Computed values

| Crystal | Space group | Theory | Remark | Maximum zone-center phonon frequency (no LO-TO splitting) [1/cm] |
|---|---|---|---|---|
| tetragonal cadmium indium selenide | I4̄2m | r2SCAN+rVV10 | without LO-TO splitting | 218 |